First-principles data

## Rb2MgFeH6 (P-3m1), at 300 K
DFT-r2SCAN results
cubic anharmonic force as a percentage of the harmonic force at classical thermal displacements: 20

## BaLa₂PdO₅ (No. 127), calculated at 300 K
DFT-r2SCAN results
cubic anharmonic force as a percentage of the harmonic force at classical thermal displacements: 16
percentage contribution of four-phonon processes to the scattering of heat-carrying phonons: 12
coherences' conductivity κC as a percentage of total lattice thermal conductivity: 17

## BaHgO₂ (No. 166), calculated at 300 K
DFT-r2SCAN results
cubic anharmonic force as a percentage of the harmonic force at classical thermal displacements: 21
percentage contribution of four-phonon processes to the scattering of heat-carrying phonons: 13
coherences' conductivity κC as a percentage of total lattice thermal conductivity: 2

## CaZnP (C2/m), at 300 K
DFT-r2SCAN results
cubic anharmonic force as a percentage of the harmonic force at classical thermal displacements: 19
percentage contribution of four-phonon processes to the scattering of heat-carrying phonons: 5
coherences' conductivity κC as a percentage of total lattice thermal conductivity: 3

## BaLaAgS₃ (No. 62), calculated at 600 K
r2SCAN+rVV10 results
cubic anharmonic force as a percentage of the harmonic force at classical thermal displacements: 29
percentage contribution of four-phonon processes to the scattering of heat-carrying phonons: 16
coherences' conductivity κC as a percentage of total lattice thermal conductivity: 20

## molysite (ferric chloride), calculated at 300 K
r2SCAN+U+rVV10 results
cubic anharmonic force as a percentage of the harmonic force at classical thermal displacements: 19
percentage contribution of four-phonon processes to the scattering of heat-carrying phonons: 10
coherences' conductivity κC as a percentage of total lattice thermal conductivity: 5

## ordered BeTe₀.₅S₀.₅ (No. 122), calculated at 300 K
DFT-r2SCAN results
cubic anharmonic force as a percentage of the harmonic force at classical thermal displacements: 16
percentage contribution of four-phonon processes to the scattering of heat-carrying phonons: 3
coherences' conductivity κC as a percentage of total lattice thermal conductivity: 0.00

## NaBa₃SbO₆ (No. 167), calculated at 600 K
DFT-r2SCAN results
cubic anharmonic force as a percentage of the harmonic force at classical thermal displacements: 24
percentage contribution of four-phonon processes to the scattering of heat-carrying phonons: 10
coherences' conductivity κC as a percentage of total lattice thermal conductivity: 17